DFT results

YTe (space group P4/nmm, tetragonal) by r2SCAN -> total spin moment 0.00 μB/formula unit
Li<sub>3</sub>HoBr<sub>6</sub> (space group C2/m, monoclinic) by r2SCAN+rVV10 (remark: 4f moments left out) -> total magnetic moment per formula unit 0.00 μB